Experimental results

I (at about 50 C, 323 K) by measurement -> heat capacity 3.45 k_B per atom
I (mean over range, 282 to 371 K) by measurement -> heat capacity 3.45 k_B per atom